Calculated properties

K3Mn2Pd2F12 (space group P1) / r2SCAN+U (remark: the magnetic order is undecided) / highest magnetic moment on any atom 4.00 μ_B / net magnetization 0.36 T / magnitude of the spin polarization at the Fermi level 100 % / E(lowest non-FM order) − E(FM) 0.1 meV per magnetic atom
hexagonal Mn3Ga / r²SCAN / highest magnetic moment on any atom 3.76 μ_B / net magnetization 0.77 T / magnitude of the spin polarization at the Fermi level 5 % / E(lowest non-FM order) − E(FM) -94 meV per magnetic atom; vs experiment: ordered moment = 2.4 μB (D0_19, for Mn); Mn3Ga (D0_19, P63/mmc): saturation magnetisation = 0.0591 T (300 K, sputtered film on Ru (0001))
orthorhombic CuGeO3 (space group Pmma) / r2SCAN+rVV10 / highest magnetic moment on any atom 0.69 μ_B / net magnetization 0.00 T / E(lowest non-FM order) − E(FM) -24 meV per magnetic atom
Hf3Fe2IrSb3 (space group Imm2) / GGA-PBE / highest magnetic moment on any atom 1.01 μ_B / net magnetization 0.13 T / magnitude of the spin polarization at the Fermi level 88 % / E(lowest non-FM order) − E(FM) 23 meV per magnetic atom